We ran rev-vdW-DF2 on InC3Br [R-3m] and found that its conventional cell volume (hexagonal axes) is 645.3 Å³, its number of formula units Z is 6 and its volume per atom is 21.51 Å³.
When CsRb$_{2}$Ag$_{3}$BiSb [#160] is calculated with r2SCAN, the cell volume V (hexagonal axes, Z = 3) is 852.7 Å³.
We ran PET-OMat-S (machine-learned potential) on Mn2PtCu8 [C2/m] (remark: not the ground state) and found that its unit-cell volume is 278.3 Å³ and its number of atoms in the cell is 22.
We ran PBE on SrLa4As2Te [I4/mcm] and found that its volume of the unit cell is 971.5 Å³ and its number of formula units Z is 4.
When AgNp$_{4}$O$_{12}$ (silver neptunium oxide) [#2] is calculated with r2SCAN, the cell volume is 279.5 Å³ and the number of formula units Z is 1.
We ran r2SCAN on Ti2IrAl5 [C2/m] and found that its unit cell volume (16 atoms) is 244.7 Å³.
We ran HSE06 on Cu$_{3}$AgCd$_{2}$Si$_{2}$Se$_{8}$ [#5] and found that its conventional cell volume (32 atoms) is 751.0 Å³.
We ran HSE12s on PbSi2Ge2 [Cm] and found that its cell volume (Z = 4) is 489.7 Å³.
When K$_{3}$NaH$_{4}$ (potassium sodium hydride) [#65] is calculated with r2SCAN, the cell volume V is 326.2 Å³, the number of formula units Z is 2 and the volume per atom is 20.39 Å³.
When MnTaO$_{4}$ (manganese tantalum oxide) [#2] is calculated with r2SCAN+U, the conventional cell volume (12 atoms) is 132.7 Å³.
When CsDyS$_{4}$ (cesium dysprosium sulfide) [#125] is calculated with r2SCAN+rVV10, the unit cell volume (12 atoms) is 301.4 Å³.
We ran PET-OMat-S (machine-learned potential) on TiSiC$_{2}$ [#186] and found that its volume of the conventional unit cell is 95.22 Å³, its number of atoms in the cell is 8 and its volume per atom is 11.90 Å³.
We ran AM05 on Hg3Zn5S8 [P3m1] and found that its cell volume V is 350.4 Å³ and its number of formula units Z is 1.
We ran PET-OMAD-S (machine-learned potential) on SnPbSeTe [#123] and found that its unit cell volume is 120.6 Å³, its number of formula units Z is 1 and its volume per atom is 30.14 Å³.
When Sc3CO2 [Immm] is calculated with r2SCAN, the unit cell volume is 138.6 Å³ and the number of formula units Z is 2.
We ran HSE06 on SrLaO$_{2}$Br [#63] and found that its unit cell volume (Z = 4) is 463.8 Å³.